TlNF (P2<sub>1</sub>/c, no. 14) / r2SCAN+rVV10 / energy above the hull (EAH): 25 meV atom⁻¹ / cohesive energy: 3.93 eV atom⁻¹ / density: 6.13 g/cm3 / ΔE<sub>f</sub> with SOC: -1.193 eV atom⁻¹
CuSnF<sub>5</sub> (C2/c, no. 15) / DFT (r2SCAN) / energy above the hull (EAH): 95 meV atom⁻¹ / cohesive energy: 3.86 eV atom⁻¹ / density: 4.45 g/cm3 / ΔE<sub>f</sub> with SOC: -2.207 eV atom⁻¹